According to r2SCAN+U, MgTiSn(PO4)3 [R3c] has a Pugh's ratio B/G of 2.36, a speed of sound (longitudinal) of 7.65 km s⁻¹, a transverse sound velocity of 3.98 km s⁻¹, an average elastic wave velocity vm of 4.46 km s⁻¹, a ΘD of 571 K and a κph,min of 1.6 W/(m K). According to r2SCAN, Al3Rh2Sr2 [C2/m, #12] (remark: metallic, and in good metals electrons carry most of the heat) has a Pugh's ratio B/G of 1.98, a speed of sound (longitudinal) of 4.83 km s⁻¹, a transverse sound velocity of 2.65 km s⁻¹, an average elastic wave velocity vm of 2.96 km s⁻¹, a ΘD of 315 K and a κph,min of 0.72 W/(m K). According to r2SCAN, Zn2WTi5 [I4/mmm, #139] (remark: metallic, and in good metals electrons carry most of the heat) has a Pugh's ratio B/G of 3.08, a speed of sound (longitudinal) of 5.09 km s⁻¹, a transverse sound velocity of 2.42 km s⁻¹, an average elastic wave velocity vm of 2.73 km s⁻¹, a ΘD of 322 K and a κph,min of 0.87 W/(m K). At the r2SCAN+rVV10 level, NbP2S6 [P1, #1] shows a Pugh's ratio B/G of 1.48, a speed of sound (longitudinal) of 3.96 km s⁻¹, a transverse sound velocity of 2.36 km s⁻¹, an average elastic wave velocity vm of 2.61 km s⁻¹, a ΘD of 277 K and a κph,min of 0.61 W/(m K).